Simulation summary

Compound; Symmetry; Theory; Remark; Result
Au2AgAl; P4/mmm; r2SCAN meta-GGA; -; "unit cell volume 66.68 Å³; number of atoms in the cell 4"
α-quartz silicon(IV) oxide; P3221; r2SCAN meta-GGA; doubtful; "cell volume 113.9 Å³; number of atoms in the cell 9; volume per atom 12.66 Å³"
β-carborundum; -; r2SCAN meta-GGA; -; cell volume (Z = 4) 82.56 Å³
Si; P63/mmc; DFT (PBEsol); -; volume of the unit cell (4 atoms) 56.17 Å³
NaPaI4; C2/m; r2SCAN+rVV10; -; "cell volume V (Z = 2) 473.9 Å³; volume per atom 39.49 Å³"
gamma-silver monoiodide; -; DFT (PBE); -; "volume of the conventional unit cell (8 atoms) 290.7 Å³; volume per atom 36.33 Å³"
Ni5Sn; Cmmm; MACE-MPA-0 (machine-learned potential); -; "volume of the conventional unit cell (12 atoms) 147.1 Å³; volume per atom 12.25 Å³"
Hg3CdS4; Amm2; PET-OMAD-S (machine-learned potential); -; "cell volume 402.7 Å³; number of atoms in the cell 16"